Calculated properties

r2SCAN meta-GGA run on rhombohedral yttrium niobium nitride (YNb₄N₅) in R3̄m finished: net magnetic moment = 0.00 μB/formula unit
r2SCAN meta-GGA run on orthorhombic NaTeO₃ in Ima2 finished: net magnetic moment = 0.00 μB/formula unit
r2SCAN meta-GGA run on Zn2Al3Sb3Te2 in C2 finished: net magnetic moment = 0.00 μB/formula unit
DFT (PBEsol) run on tetragonal Co-Pt compound CoPt₇ in I4/mmm (remark: another spin order may be lower) finished: net magnetic moment = 3.51 μB/formula unit
r2SCAN0 run on Heusler FeCo₂Si finished: net magnetic moment = 6.0 μB/formula unit
r2SCAN meta-GGA run on Ti5W2B10C2 in R-3m finished: net magnetic moment = 0.00 μB/formula unit
r2SCAN+U run on Li6MnFe3(PO4)6 in P1 finished: net magnetic moment = 1.00 μB/formula unit
mBEEF run on tetragonal Sc-Zr-Co-Zn compound ScZrCoZn in P4mm (remark: other calculations of this phase find no net moment) finished: net magnetic moment = 0.75 μB/formula unit
HSE06 hybrid DFT run on BaLaFeO4 in I4mm finished: net magnetic moment = 0.00 μB/formula unit
r2SCAN meta-GGA run on monoclinic titanium lead oxide (Ti₈Pb₃O₄) in C2/m finished: net magnetic moment = 0.74 μB/formula unit
DFT (PBEsol) run on Bi2GeTe4 in R-3m finished: net magnetic moment = 0.00 μB/formula unit
r2SCAN+U run on orthorhombic cobalt vanadium oxide (Co₂VO₄) in Pmn2₁ finished: net magnetic moment = 4.00 μB/formula unit
r2SCAN meta-GGA run on tetragonal manganese platinum germanide (MnPt₉Ge₂) in P4/mmm finished: net magnetic moment = 0.00 μB/formula unit
r2SCAN meta-GGA run on tetragonal strontium platinum germanide (SrPtGe) in I4₁md finished: net magnetic moment = 0.00 μB/formula unit
r2SCAN meta-GGA run on rhombohedral zinc scandium oxide (Zn₂Sc₂O₅) in R3m finished: net magnetic moment = 0.00 μB/formula unit
r2SCAN meta-GGA run on orthorhombic yttrium magnesium tantalum nitride (YMgTa₂N₄) in Pnnm finished: net magnetic moment = 0.00 μB/formula unit
r2SCAN+rVV10 run on Co2Se2ICl in Pmm2 (remark: the magnetic order is undecided) finished: net magnetic moment = 0.00 μB/formula unit
r2SCAN meta-GGA run on tetragonal HgAg₂GeTe₄ in I4̄ finished: net magnetic moment = 0.00 μB/formula unit
r2SCAN meta-GGA run on orthorhombic iron ruthenium phosphide (FeRuP) in Pnma finished: net magnetic moment = 0.00 μB/formula unit
r2SCAN meta-GGA run on tetragonal barium gold antimonide (BaAu₃Sb) in P4/nmm finished: net magnetic moment = 0.00 μB/formula unit
r2SCAN+U run on triclinic copper nickel oxide (Cu₂Ni₂O₅) in P1̄ finished: net magnetic moment = 2.00 μB/formula unit
r2SCAN+rVV10 run on monoclinic C₈H₅NiS₅ in P2₁ finished: net magnetic moment = 0.00 μB/formula unit
r2SCAN meta-GGA run on tetragonal K-Ga-Bi compound KGa₂Bi₃ in P4̄2₁m finished: net magnetic moment = 0.00 μB/formula unit
B3LYP run on Sr15Cu32MgO32 in P-4m2 finished: net magnetic moment = 0.00 μB/formula unit
r2SCAN meta-GGA run on tetragonal Be₇C₂N₂ in P4̄m2 finished: net magnetic moment = 0.00 μB/formula unit
r2SCAN+rVV10 run on rhombohedral lithium indium nitride (LiIn₂N₂) in R3̄m finished: net magnetic moment = 0.00 μB/formula unit
r2SCAN meta-GGA run on NaCaAs in F-43m finished: net magnetic moment = 0.00 μB/formula unit
r2SCAN meta-GGA run on monoclinic cesium cobalt titanium oxide (CsCoTiO₄) in Cm finished: net magnetic moment = 0.00 μB/formula unit
r2SCAN meta-GGA run on Ti4NbC4N in C2/m finished: net magnetic moment = 0.00 μB/formula unit
PBE+U run on NaNi5O6 in C2/m finished: net magnetic moment = 9.0 μB/formula unit
optB88-vdW run on CsCl-type RuZr finished: net magnetic moment = 0.00 μB/formula unit
DFT (PBEsol) run on orthorhombic Fe-Co compound Fe₃Co in Cmmm finished: net magnetic moment = 8.88 μB/formula unit